With r²SCAN, we obtain for MgPt4In4 (R-3m) a net magnetic moment μ of 0.0 Bohr magnetons per atom.
With r²SCAN, we obtain for Mn3TiTe4 (P-3m1) a net magnetic moment μ of 0.0 Bohr magnetons per atom.
Calculations on InSb2Te (R-3m) with PBE yield a net magnetic moment μ of 0.0 Bohr magnetons per atom.
With r²SCAN, we obtain for KTcO(PO4) (Cm) a net magnetic moment μ of 0.0 Bohr magnetons per atom.
With PBE, we obtain for NaUN2 (I41/amd) a net magnetic moment μ of 0.0 Bohr magnetons per atom.
With PBE, we obtain for Ni2O(PO4) (I41/amd) a net magnetic moment μ of 0.0 Bohr magnetons per atom.
Calculations on RbSnBi (P-6m2) with r2SCAN+rVV10 yield a net magnetic moment μ of 0.0 Bohr magnetons per atom.
Calculations on InHfS2 (R-3m) with r2SCAN+rVV10 yield a net magnetic moment μ of 0.0 Bohr magnetons per atom.
Calculations on Sr2LuNbO6 double perovskite with r²SCAN yield a net magnetic moment μ of 0.0 Bohr magnetons per atom.
With r²SCAN, we obtain for Tl2AlF5 (P4/mbm) a net magnetic moment μ of 0.0 Bohr magnetons per atom.
With r2SCAN+D4, we obtain for (C12H8Cl)Cl (P21) a net magnetic moment μ of 0.0 Bohr magnetons per atom.
Calculations on Sr3Rh(CN)3 (P63/m) with r²SCAN yield a net magnetic moment μ of 0.0 Bohr magnetons per atom.
With r2SCAN+rVV10, we obtain for ThReB (P-6m2) a net magnetic moment μ of 0.0 Bohr magnetons per atom.
With r2SCAN+rVV10, we obtain for FeBrF (Cmmm) a net magnetic moment μ of 0.0 Bohr magnetons per atom.
With r²SCAN, we obtain for CuN2I2 (C2/m) a net magnetic moment μ of 0.0 Bohr magnetons per atom.
With HSE06+D3, we obtain for Ag2CO3 (P21/m) a net magnetic moment μ of 0.0 Bohr magnetons per atom.